## Sr$_2$CaBe$_3$Ge$_3$ in P-6m2
r2SCAN results
density: 4.01 g/cc
energy relative to the most stable decomposition products: 39 meV atom⁻¹
cohesion energy: 3.65 eV atom⁻¹
DOS(E$_F$): 0.30 per eV per atom

## GdHSe in P-6m2
r2SCAN results
density: 7.63 g/cc
cohesion energy: 4.60 eV atom⁻¹

## Tl$_2$V$_4$O$_{10}$(TeO$_3$) in P1
r2SCAN results
density: 4.78 g/cc
energy relative to the most stable decomposition products: 42 meV atom⁻¹
cohesion energy: 5.15 eV atom⁻¹

## pentaborane in I4mm
r2SCAN+rVV10 results
density: 0.82 g/cc
energy relative to the most stable decomposition products: 32 meV atom⁻¹
cohesion energy: 3.80 eV atom⁻¹
measured: density 0.76 g/cm³ (tetragonal, single crystal)